Computed values

Formula  Space group  Theory  Mass per unit volume [g cm⁻³]  Decomposition energy ΔEd (compound minus competing phases) [meV/atom]  Cohesive energy [eV/atom]
CeIr2  Fd-3m  r2SCAN  15.98  -96  6.90